First-principles data

Within PBE, Be7 Br10 Se2 (C222) is found to have a V/N of 23 Å^3/atom.
Within r²SCAN+U, Fe1 Mg2 O6 Os1 (R3) is found to have a V/N of 10 Å^3/atom.